1. LuMgIn₂ intermetallic (Cmcm, no. 63): PBEsol λep⟨(ħω)²⟩ 60 meV², ω_log 10.0 meV
2. palladium gallium iodide Pd₅GaI₂ (I4/mmm, no. 139): PBEsol λep⟨(ħω)²⟩ 27 meV², ω_log 7.8 meV